P2/c GdTaO4(11-1) on Fm-3m K2SnCl6(100) by r2SCAN+rVV10 => work of separation 0.334 J/m², shortest distance across 2.66 Å, interface dipole 1.41 eV
YCu2ScO2Se2 in P4mm, n-type carriers by HSE06 with spin–orbit coupling => Seebeck coefficient at 300 K (doping 1e+18 per cm³) -560 μV/K, Seebeck coefficient at 300 K (doping 1e+19 per cm³) -362 μV/K, Seebeck coefficient at 300 K (doping 1e+20 per cm³) -170 μV/K, Seebeck coefficient at 300 K (doping 1e+21 per cm³) -42 μV/K
ScCoNiIn in F-43m by r2SCAN meta-GGA => unscreened plasma energy of free electrons 3.89 eV, lowest plasmon 13.59 eV, sunlight absorbed by an opaque piece 45 %, daylight through a 10 nm film 27 %, mean interband ε2 from 800 to 2500 nm 29
Rb2SiAs2 (130) in Ibam by r2SCAN meta-GGA => surface energy 0.21 J/m²
Gd3Co2Ge4 (100) in C2/m, half a layer of Gd termination above Ge by r2SCAN meta-GGA => moment within spheres of topmost atoms (Gd) 7.19 μB, moment within spheres of topmost atoms (Co) 1.11 μB
InAl3Sb2P2 in P3m1 by rMS-RPBEl => mean electron mass 0.14 electron masses
C14H15N3O5S2 in P1 by r2SCAN+rVV10 => nearest neighbours (C–S) 1.73 Å
ZrNbVMn in Pmma, 2 + 2 superlattice by DFT (PBEsol) => energy of formation 0.02 eV per atom